Calculated properties

formula, symmetry, method, result
cubic TaRhSn, No. 216, B1WC, unit-cell volume (Z = 4) 227.5 Å³
rhombohedral V2AlB5, No. 166, DFT-r2SCAN, cell volume V (hexagonal axes) 407.0 Å³; number of atoms in the cell 48
Cu2ZrCl6, C2, r²SCAN+rVV10, unit-cell volume (18 atoms) 403.9 Å³
hexagonal CaInGa, No. 186, DFT-r2SCAN, unit cell volume 143.8 Å³; number of atoms in the cell 6